Crystal; Symmetry; System; Theory; Result
bismuth indium sulfide (Bi3InS6); P21/m; nonmagnetic calculation; r2SCAN+rVV10; "ρ_calc 6.12 g/cm³; cohesive energy 3.37 eV per atom"
intermetallic Zr2Cu2Al; Cmmm; -; DFT-r2SCAN; "ρ_calc 6.63 g/cm³; decomposition energy (negative if stable) 33 meV atom⁻¹; cohesive energy 4.87 eV per atom; N(EF) 0.71 per eV per atom"
intermetallic MgScCo4; F-43m; -; DFT-r2SCAN; "ρ_calc 6.272 g/cm³; mean nearest-neighbour distance 2.562 angstrom; unit-cell edge length a 6.861 angstrom; average nearest-neighbor distance around Co (CN = 6) 2.426 angstrom"
NaO8P2Sb; C2/m; -; r2SCAN+rVV10; "ρ_calc 3.77 g/cm³; decomposition energy (negative if stable) 9 meV atom⁻¹; cohesive energy 4.99 eV per atom"